[DFT (PBEsol)] orthorhombic barium indate [Pmm2], point defect Cd(In) (6-fold site), 12.5% Cd (remark: doubtful): net spin magnetisation per cell = 0.104 Bohr magnetons, maximum site-projected spin moment = 0.015 Bohr magnetons
[r2SCAN meta-GGA] tetragonal Co₄YSi₂ [P4₂/mnm]: magnetic Curie temperature = 655 K, magnetic transition temperature (MFA) = 1030 K, paramagnetic Curie temperature θp = 1030 K, spin wave (SW) bandwidth WSW = 707 meV